(H2S)(Br2) (#44) was studied in r²SCAN+rVV10, where its unit cell volume (10 atoms) equals 207.3 Å³.

AgHg2GaSe4 (I-4) was studied in HSE06, where its unit cell volume equals 435.5 Å³, its number of formula units Z equals 2 and its volume per atom equals 27.22 Å³.